- LiV<sub>2</sub>P<sub>3</sub>O<sub>12</sub> in P2<sub>1</sub>/c, no. 14: r2SCAN+U effective DOS N<sub>v</sub> (T = 300 K) 9.7e+20 cm^-3, E(VB) − E(VB−1) in the spin channel of the valence-band maximum 0.00 eV, energy offset to the valence-band maximum of the other spin channel 0.96 eV
- Tl<sub>4</sub>RbBr<sub>5</sub> in Immm, no. 71: r2SCAN+rVV10 centroid of the occupied Br 4p PDOS (E<sub>VBM</sub> = 0) -1.86 eV
- CuPt<sub>3</sub>La<sub>2</sub>As<sub>4</sub> in P-4m2, no. 115: r2SCAN interband ε<sub>2</sub> at 3 eV 13, interband ε<sub>2</sub> at 5 eV 8.5
- beta-mercury(I) molybdate in P2<sub>1</sub>/c, no. 14: r2SCAN+rVV10 a-axis hole effective mass 0.57 m₀, effective mass of holes in the b direction 0.96 m₀, effective mass of holes along c* 3.1 m₀
- Rb<sub>6</sub>HCl<sub>5</sub> in C2/m, no. 12: r2SCAN+rVV10 effective hole mass along a direction tilted 12° from the c axis 29 m₀, effective mass of holes in the b direction 37 m₀, valence-band hole effective mass at an angle of 12° to the reciprocal axis a* 40 m₀
- Na<sub>2</sub>I<sub>3</sub>BrF<sub>2</sub> in I4mm, no. 107: r2SCAN single-crystal elastic constant C44 5.70 GPa
- Ba3Sc2Ge4O14 in C2: r2SCAN effective mass of holes in the b direction 16 m₀, effective hole mass along the crystallographic c axis 17 m₀, hole effective mass perpendicular to the bc plane 40 m₀
- Bi<sub>3</sub>GaAl<sub>2</sub>Rb<sub>3</sub>H<sub>3</sub> in R3, no. 146, +3% axial strain in the [1-100] direction: PBEsol mean atomic volume 27.6 Å³/atom
- TiSc<sub>5</sub> in Cmmm, no. 65: r2SCAN d ln μ/d ln V of the magnetic moment μ 0.10, bulk modulus 60.2 GPa
- Be<sub>2</sub>WTa<sub>2</sub> in P4/mbm, no. 127: r2SCAN ρλ along the worst axis 16.3 ×10⁻¹⁶ Ω m²
- Al<sub>6</sub>Au<sub>3</sub>Co in P3m1, no. 156, copper on the gold site (next to 7 Al), 1 in every 12 substituted: MS2 DOS within ~0.4 eV of E<sub>F</sub> 0.232 states/eV per atom
- Ba<sub>2</sub>CaWO<sub>6</sub> (barium calcium tungsten oxide) in I4/m, no. 87: r2SCAN average partial charge on barium by Bader partitioning 1.60 e, average partial charge on calcium by Bader partitioning 1.57 e, average partial charge on tungsten by Bader partitioning 3.13 e, average partial charge on oxygen by Bader partitioning -1.32 e
- Hf3Pt4Bi2Sb2 in I-42m, electrons: r2SCAN+SOC (remark: The undoped crystal's own electrons and holes change the coefficient by 10 μV/K or more up to 10¹⁸ per cm³ at 600 K and up to 10¹⁹ at 900 K, and the second set's often at heavier doping and lower temperature too. Those values hang on the gap, and on giving electrons and holes the same relaxation time. HSE06 gives these bands a gap of 0.71 eV) highest power factor normalised by the relaxation time at room temperature 5.7 ×10¹⁰ W/(m K² s), highest power factor normalised by the relaxation time at 600 K 16 ×10¹⁰ W/(m K² s), highest power factor normalised by the relaxation time at 900 K 28 ×10¹⁰ W/(m K² s)
- cubic antiperovskite Sr<sub>3</sub>AsN: r2SCAN+rVV10 shear modulus 43.8 GPa, Young's modulus 103 GPa, Poisson's ratio σ 0.18, density ρ 4.49 g/cm3, bulk modulus 54.0 GPa, universal anisotropy index A^U 0.15
- GaIrTi<sub>6</sub> in Pm-3, no. 200: r2SCAN Curie–Weiss temperature 211 K
- Cu<sub>2</sub>MgSiS<sub>2</sub>Se<sub>2</sub>(110) surface in Fmm2, no. 42, thickness t = 5.5 Å: PET-OMat-S (machine-learned potential) γ<sub>surf</sub> 0.43 J/m2